Simulation summary

HSE06+D3(BJ) run on AsCl2Br (P1) finished: calculated minimum direct band gap = 3.673 eV
DFT-LDA run on 2H-SiC (P63mc), +0.75% biaxial strain in the (11-20) plane finished: calculated minimum direct band gap = 3.877 eV; vs experiment: unstrained SiC (3C, F-43m): smallest direct gap = 6.0 eV (298 K)
MN15 run on HgGeTeO6 (P312) finished: calculated minimum direct band gap = 5.205 eV
HSE run on Hg2ZnSe3 (P3m1) finished: calculated minimum direct band gap = 0.372 eV
HSE run on Ge2Si5(100) surface (C2/m), H-capped slab of thickness 15.7 Å finished: calculated minimum direct band gap = 1.453 eV, surface energy γ relative to the bulk crystal and gas-phase H2 = 0.356 J m-2
r2SCAN+D3(BJ) run on CClSb (I4mm) finished: calculated minimum direct band gap = 2.532 eV
r²SCAN run on Lu2TaNbO8 (P2), on the lattice of Gd2TaNbO8 finished: calculated minimum direct band gap = 4.206 eV
GW (G0W0 from r2SCAN) run on ZrSnPt2Se8 (P1) finished: calculated minimum direct band gap = 1.478 eV